Computed values

## half-Heusler ErNiSb (F-43m)
hybrid DFT (HSE06) results
remark: 4f levels left out
calculated VBM–CBM gap: 0.42 eV

## MgZnGeSiO6 (R3)
DFT-PBE results
density: 4.914 g/cc
average nearest-neighbor distance ⟨dNN⟩: 1.865 Å
a-axis length: 4.912 Å
c: 13.90 Å
mean separation ⟨d⟩ between zinc and its 3 closest neighbors: 2.007 Å
mean separation ⟨d⟩ between magnesium and its 3 closest neighbors: 2.031 Å